* trigonal V4Pt2CN in P-3m1, #164: r²SCAN 11 component of the elastic stiffness tensor in Voigt notation 423 GPa, 12 component of the elastic stiffness tensor in Voigt notation 166 GPa, 13 component of the elastic stiffness tensor in Voigt notation 155 GPa, 33 component of the elastic stiffness tensor in Voigt notation 445 GPa, 44 component of the elastic stiffness tensor in Voigt notation 110 GPa
* Sr2AuP in P21/m: r²SCAN+rVV10 44 component of the elastic stiffness tensor in Voigt notation 41.0 GPa, 55 component of the elastic stiffness tensor in Voigt notation 24.7 GPa, 66 component of the elastic stiffness tensor in Voigt notation 26.9 GPa, 15 component of the elastic stiffness tensor in Voigt notation 9.6 GPa, 25 component of the elastic stiffness tensor in Voigt notation -4.9 GPa, 35 component of the elastic stiffness tensor in Voigt notation -9.0 GPa
* tetragonal ordered LaPd2As1.5P0.5 in P-4m2, #115: r²SCAN 11 component of the elastic stiffness tensor in Voigt notation 172 GPa, 12 component of the elastic stiffness tensor in Voigt notation 88.3 GPa, 13 component of the elastic stiffness tensor in Voigt notation 94.3 GPa, 33 component of the elastic stiffness tensor in Voigt notation 185 GPa, 44 component of the elastic stiffness tensor in Voigt notation 47.4 GPa, 66 component of the elastic stiffness tensor in Voigt notation 31.9 GPa
* cubic CaLa3As4 in Pm-3m, #221: r²SCAN+rVV10 11 component of the elastic stiffness tensor in Voigt notation 138 GPa, 12 component of the elastic stiffness tensor in Voigt notation 28.8 GPa, 44 component of the elastic stiffness tensor in Voigt notation 19.5 GPa
* elpasolite K2NaInF6: r²SCAN 11 component of the elastic stiffness tensor in Voigt notation 97.9 GPa, 12 component of the elastic stiffness tensor in Voigt notation 20.7 GPa, 44 component of the elastic stiffness tensor in Voigt notation 19.4 GPa
* tetragonal Ag5Au4Ge in P4/mmm, #123: r²SCAN 11 component of the elastic stiffness tensor in Voigt notation 157 GPa, 12 component of the elastic stiffness tensor in Voigt notation 89.3 GPa, 13 component of the elastic stiffness tensor in Voigt notation 104 GPa, 33 component of the elastic stiffness tensor in Voigt notation 136 GPa, 44 component of the elastic stiffness tensor in Voigt notation 5.9 GPa, 66 component of the elastic stiffness tensor in Voigt notation 15.9 GPa
* orthorhombic Co2SnP in Pmmn, #59: r²SCAN 11 component of the elastic stiffness tensor in Voigt notation 274 GPa, 12 component of the elastic stiffness tensor in Voigt notation 134 GPa, 13 component of the elastic stiffness tensor in Voigt notation 115 GPa, 22 component of the elastic stiffness tensor in Voigt notation 286 GPa, 23 component of the elastic stiffness tensor in Voigt notation 95.0 GPa, 33 component of the elastic stiffness tensor in Voigt notation 240 GPa
* tetragonal Zr2Pd9Ga in P4/mmm, #123: r²SCAN 11 component of the elastic stiffness tensor in Voigt notation 262 GPa, 12 component of the elastic stiffness tensor in Voigt notation 140 GPa, 13 component of the elastic stiffness tensor in Voigt notation 144 GPa, 33 component of the elastic stiffness tensor in Voigt notation 252 GPa, 44 component of the elastic stiffness tensor in Voigt notation 96.4 GPa, 66 component of the elastic stiffness tensor in Voigt notation 94.3 GPa
* orthorhombic YbIn2S4 in Cccm, #66: r²SCAN 11 component of the elastic stiffness tensor in Voigt notation 139 GPa, 12 component of the elastic stiffness tensor in Voigt notation 19.4 GPa, 13 component of the elastic stiffness tensor in Voigt notation 25.3 GPa, 22 component of the elastic stiffness tensor in Voigt notation 59.0 GPa, 23 component of the elastic stiffness tensor in Voigt notation 22.7 GPa, 33 component of the elastic stiffness tensor in Voigt notation 73.6 GPa
* triclinic LiSrAl3N4 in P-1, #2: r²SCAN 44 component of the elastic stiffness tensor in Voigt notation 97.5 GPa, 55 component of the elastic stiffness tensor in Voigt notation 101 GPa, 66 component of the elastic stiffness tensor in Voigt notation 110 GPa, 14 component of the elastic stiffness tensor in Voigt notation -1.2 GPa, 15 component of the elastic stiffness tensor in Voigt notation 13.1 GPa, 16 component of the elastic stiffness tensor in Voigt notation 0.4 GPa
* hexagonal YIrAs in P-62m, #189: r²SCAN 11 component of the elastic stiffness tensor in Voigt notation 236 GPa, 12 component of the elastic stiffness tensor in Voigt notation 117 GPa, 13 component of the elastic stiffness tensor in Voigt notation 104 GPa, 33 component of the elastic stiffness tensor in Voigt notation 264 GPa, 44 component of the elastic stiffness tensor in Voigt notation 64.0 GPa
* orthorhombic Sm3Ru in Pnma, #62: r²SCAN 44 component of the elastic stiffness tensor in Voigt notation 13.2 GPa, 55 component of the elastic stiffness tensor in Voigt notation 29.8 GPa, 66 component of the elastic stiffness tensor in Voigt notation 26.1 GPa
* tetragonal Ti4AlBi2 in I4/mcm, #140: r²SCAN 11 component of the elastic stiffness tensor in Voigt notation 140 GPa, 12 component of the elastic stiffness tensor in Voigt notation 47.9 GPa, 13 component of the elastic stiffness tensor in Voigt notation 52.4 GPa, 33 component of the elastic stiffness tensor in Voigt notation 170 GPa, 44 component of the elastic stiffness tensor in Voigt notation 54.8 GPa, 66 component of the elastic stiffness tensor in Voigt notation 48.3 GPa
* cubic ScMgZn2 in Fm-3m, #225: r²SCAN 11 component of the elastic stiffness tensor in Voigt notation 110 GPa, 12 component of the elastic stiffness tensor in Voigt notation 55.1 GPa, 44 component of the elastic stiffness tensor in Voigt notation 73.3 GPa
* tetragonal Sr5OS4 in I4, #79: r²SCAN+rVV10 and r²SCAN 16 component of the elastic stiffness tensor in Voigt notation -9.6 GPa
* orthorhombic Sc5ZrRh6 in Cmmm, #65: r²SCAN 44 component of the elastic stiffness tensor in Voigt notation 56.9 GPa, 55 component of the elastic stiffness tensor in Voigt notation 56.7 GPa, 66 component of the elastic stiffness tensor in Voigt notation 36.5 GPa
* tetragonal NdPd2O4 in I41/a, #88: r²SCAN 11 component of the elastic stiffness tensor in Voigt notation 191 GPa, 12 component of the elastic stiffness tensor in Voigt notation 130 GPa, 13 component of the elastic stiffness tensor in Voigt notation 130 GPa, 33 component of the elastic stiffness tensor in Voigt notation 348 GPa, 44 component of the elastic stiffness tensor in Voigt notation 57.9 GPa, 66 component of the elastic stiffness tensor in Voigt notation 62.4 GPa
* Sr4Ga(CN2)N3 in P21/c: r²SCAN 46 component of the elastic stiffness tensor in Voigt notation -7.0 GPa
* hexagonal La3RhPd2Sn3 in P-62m, #189: r²SCAN 11 component of the elastic stiffness tensor in Voigt notation 140 GPa, 12 component of the elastic stiffness tensor in Voigt notation 55.3 GPa, 13 component of the elastic stiffness tensor in Voigt notation 73.2 GPa, 33 component of the elastic stiffness tensor in Voigt notation 151 GPa, 44 component of the elastic stiffness tensor in Voigt notation 47.0 GPa
* monoclinic K2MnPO3F4 in P21/c, #14: r²SCAN+U 46 component of the elastic stiffness tensor in Voigt notation 0.5 GPa
* enargite-type Cu3PS4: r²SCAN 11 component of the elastic stiffness tensor in Voigt notation 134 GPa, 12 component of the elastic stiffness tensor in Voigt notation 66.6 GPa, 13 component of the elastic stiffness tensor in Voigt notation 50.2 GPa, 22 component of the elastic stiffness tensor in Voigt notation 138 GPa, 23 component of the elastic stiffness tensor in Voigt notation 54.3 GPa, 33 component of the elastic stiffness tensor in Voigt notation 181 GPa
* triclinic KNi(SeO4)2 in P-1, #2: r²SCAN+U 44 component of the elastic stiffness tensor in Voigt notation 20.4 GPa, 55 component of the elastic stiffness tensor in Voigt notation 18.3 GPa, 66 component of the elastic stiffness tensor in Voigt notation 32.6 GPa, 14 component of the elastic stiffness tensor in Voigt notation 2.6 GPa, 15 component of the elastic stiffness tensor in Voigt notation 9.9 GPa, 16 component of the elastic stiffness tensor in Voigt notation -11.8 GPa
* monoclinic Sc2SnTe4 in C2/m, #12: r²SCAN+rVV10 46 component of the elastic stiffness tensor in Voigt notation -0.2 GPa
* monoclinic ordered HfTa0.5Nb0.5C2 in P2/m, #10: r²SCAN 44 component of the elastic stiffness tensor in Voigt notation 231 GPa, 55 component of the elastic stiffness tensor in Voigt notation 229 GPa, 66 component of the elastic stiffness tensor in Voigt notation 213 GPa, 15 component of the elastic stiffness tensor in Voigt notation -26.7 GPa, 25 component of the elastic stiffness tensor in Voigt notation 27.9 GPa, 35 component of the elastic stiffness tensor in Voigt notation 0.8 GPa
* monoclinic C20H15AuN2Sn in C2/c, #15: r²SCAN+rVV10 46 component of the elastic stiffness tensor in Voigt notation 0.8 GPa
* TiW3(PO4)6 in P1: r²SCAN+U 11 component of the elastic stiffness tensor in Voigt notation 120 GPa, 12 component of the elastic stiffness tensor in Voigt notation 6.1 GPa, 13 component of the elastic stiffness tensor in Voigt notation 45.2 GPa, 22 component of the elastic stiffness tensor in Voigt notation 94.1 GPa, 23 component of the elastic stiffness tensor in Voigt notation 46.0 GPa, 33 component of the elastic stiffness tensor in Voigt notation 71.4 GPa
* orthorhombic TaMo3 in Immm, #71: r²SCAN 44 component of the elastic stiffness tensor in Voigt notation 150 GPa, 55 component of the elastic stiffness tensor in Voigt notation 93.8 GPa, 66 component of the elastic stiffness tensor in Voigt notation 95.6 GPa
* monoclinic TiTaMo in C2/m, #12: r²SCAN 44 component of the elastic stiffness tensor in Voigt notation 63.3 GPa, 55 component of the elastic stiffness tensor in Voigt notation 79.0 GPa, 66 component of the elastic stiffness tensor in Voigt notation 79.7 GPa, 15 component of the elastic stiffness tensor in Voigt notation 2.4 GPa, 25 component of the elastic stiffness tensor in Voigt notation -3.9 GPa, 35 component of the elastic stiffness tensor in Voigt notation -2.7 GPa
* monoclinic La2Mn2Si2N in C2/m, #12: r²SCAN 11 component of the elastic stiffness tensor in Voigt notation 194 GPa, 12 component of the elastic stiffness tensor in Voigt notation 37.6 GPa, 13 component of the elastic stiffness tensor in Voigt notation 37.7 GPa, 22 component of the elastic stiffness tensor in Voigt notation 172 GPa, 23 component of the elastic stiffness tensor in Voigt notation 64.8 GPa, 33 component of the elastic stiffness tensor in Voigt notation 142 GPa
* Ba2CaCu3F14 in C2/c: r²SCAN 11 component of the elastic stiffness tensor in Voigt notation 108 GPa, 12 component of the elastic stiffness tensor in Voigt notation 52.1 GPa, 13 component of the elastic stiffness tensor in Voigt notation 43.0 GPa, 22 component of the elastic stiffness tensor in Voigt notation 118 GPa, 23 component of the elastic stiffness tensor in Voigt notation 47.5 GPa, 33 component of the elastic stiffness tensor in Voigt notation 122 GPa
* tetragonal Sr2IrPt3Ge4 in P-4m2, #115: r²SCAN 11 component of the elastic stiffness tensor in Voigt notation 171 GPa, 12 component of the elastic stiffness tensor in Voigt notation 72.6 GPa, 13 component of the elastic stiffness tensor in Voigt notation 99.5 GPa, 33 component of the elastic stiffness tensor in Voigt notation 171 GPa, 44 component of the elastic stiffness tensor in Voigt notation 62.3 GPa, 66 component of the elastic stiffness tensor in Voigt notation 31.7 GPa
* rhombohedral Ni4Ga3Ge in R3, #146: r²SCAN 15 component of the elastic stiffness tensor in Voigt notation -3.9 GPa